Computed values

NbReMo₂Se₈ in Pmm2, orthorhombic / rVV10 / cell volume 256.7 Å³ / number of formula units Z 1 / volume per atom 21.39 Å³
ZrCoP in Pnma, orthorhombic / r²SCAN+rVV10 / cell volume V (12 atoms) 164.3 Å³